First-principles data

InGaO2 in Ima2
functional: HSEsol
magnetic moment per formula unit: 0.00 μB

Heusler Ni₂TiAl
functional: DFT-PBE
total magnetic moment: 0.00 μB per formula unit

monoclinic Mo₂SbS₂ in No. 12
functional: DFT-r2SCAN
net magnetic moment: 0.00 μB/formula unit

rhombohedral Y₂Fe₃Rh in No. 166
functional: DFT-r2SCAN
magnetic moment: 6.76 μB/formula unit